First-principles data

KTaF6 (space group P42/mcm)
functional: r²SCAN
theoretical least direct gap with spin-orbit coupling: 6.99 eV

N2O4 (space group P-1), electrons as charge carriers
functional: r2SCAN with spin–orbit coupling
Seebeck coefficient at 900 K (doping 1e+18 per cm³): -808 μV/K
Seebeck coefficient at 900 K (doping 1e+19 per cm³): -610 μV/K
Seebeck coefficient at 900 K (doping 1e+20 per cm³): -411 μV/K
Seebeck coefficient at 900 K (doping 1e+21 per cm³): -215 μV/K

CeNdS3 (space group Pnma)
functional: r²SCAN
volume: 24 Å³/atom

Ca3LaV4O12 (space group Pm)
functional: HSE
sizes of the largest moments within atomic spheres (V): 0.97 μB

ScPdIn (space group P-62m)
functional: r²SCAN
bulk modulus: 106 GPa

Cd2HgS2Se (space group Imm2), chlorine-for-selenium substitution (Cl_Se), 1 in 5
functional: r²SCAN
substitution energy: 0.0 eV

Ca2AgRh3O8 (space group R3m)
functional: r²SCAN
energy above hull: 69 meV/atom
cohesive energy: 4.80 eV/atom
density: 5.74 g/cm³

PrTaO4 (space group P21/c), at 600 K
functional: r²SCAN
cubic forces at classical thermal displacements percent of harmonic: 20
four phonon percent of heat carrying phonons scattering: 18
tunnelling percent of conductivity: 42

LuN (space group Fm-3m)
functional: r²SCAN
remark: In frozen waves, with the same functional and other k-points, the mode nearest to the one at 214 cm⁻¹ lies at 226, so that frequency is doubtful
highest mode slope: 3.3 cm-1/GPa
highest mode Gruneisen parameter: 2.86
least Gruneisen parameter of modes from 50 cm-1: 2.86
bulk modulus: 186 GPa

Na2CuAuO4 (space group P2/m)
functional: r2SCAN+U
density: 6.16 g/cm³
energy above competing phases: 38 meV/atom

Y6AlGaN2 (space group Fm-3m)
functional: PET-OMat-S (machine-learned potential)
remark: without LO-TO splitting
top optical phonon: 426 cm-1

Sc3Fe7Ga2 (space group C2/m)
functional: r²SCAN
density of states within about 0.4 eV of the Fermi level: 0.632 states/eV per atom
spin polarisation near the Fermi level: -33.20 %
largest spin moment on one atom: 2.518 μB

Ca8As5I (space group I-4)
functional: r2SCAN+rVV10
electron mass (in the ab plane): 1.7 m_e
electron mass (along c): 2.0 m_e

CaZrAs (space group I4/mmm)
functional: r²SCAN
quadrupole coupling size (Zr): 4.34 MHz
highest NQR line (Zr): 1.27 MHz
field gradient Vzz (As): 1.40 ×10²¹ V/m²
field gradient's asymmetry (As): 0.00
quadrupole coupling size (As): 10.5 MHz
highest NQR line (As): 5.26 MHz

Fe2OF3 (space group C2)
functional: r2SCAN+U
magnetisation: 0.17 T

VOF3 (space group P41)
functional: r²SCAN
energy above hull: 11 meV/atom
cohesive energy: 4.89 eV/atom
density: 3.34 g/cm³
experimental value: VOF3 (phase not stated): density = 2.459 g/cm³ (293 K, pycnometry)